Computed values

F$_{3}$Pb in R-3 | DFT (PBE) | D$_{calc}$: 4.87 g/cm^3 | energy above the lowest-energy combination of other phases: -56 meV/atom | atomization energy per atom: 3.72 eV atom⁻¹
Mg3NiMn2O6 in P-3m1 | r2SCAN+U | volume per atom: 9.8 Å3/atom
Ba$_{2}$Si$_{3}$Zn in Imm2 | r2SCAN+rVV10 | calculated band gap: 0.00 eV
F$_{7}$OSbSe in P1 | r2SCAN+D4 | volume per atom: 15.1 Å3/atom